| Compound | Symmetry | System | Method | Result |
|---|---|---|---|---|
| hexagonal Zr2ZnC | P6_3/mmc | - | SevenNet-0 (machine-learned potential) | C44 39.77 GPa; ν_VRH 0.339 |
| hexagonal Hf5Al3C | P6_3/mcm | (10-10) face | r2SCAN meta-GGA | Ead (intact H2O, r2SCAN) -0.96 eV |
| 1T'-molybdenum(IV) telluride | - | - | r²SCAN+rVV10 | DOS(EF) 0.21 per eV per atom |
| trigonal YMg2MnH8 | P-3m1 | - | r2SCAN meta-GGA | EFG Vzz (Y) -16.9 ×10²¹ V/m²; ηQ(Y) 0.00; EFG Vzz (Mg) 0.46 ×10²¹ V/m²; ηQ(Mg) 0.00; Mg quadrupolar coupling constant CQ (absolute value) 2.19 MHz; highest NQR transition frequency for Mg 0.658 MHz |